Simulation summary

When the Hf-Au-Ag-Zn compound HfAuAgZn (F-43m) is calculated with SCAN, the formation energy from the elements is -0.35 eV/atom.

When Ga2O3-ZnO-WO3 glass (molar ratio 29.9:48.1:22.1) is calculated with r2SCAN+rVV10 (remark: a learned potential made the glass; this method failed its lab check; its conductivities tend to be low), the thermal conductivity at 300 K from Allen-Feldman theory is 0.675 W m⁻¹ K⁻¹ and the heat diffusivity at 300 K is 0.278 mm²/s.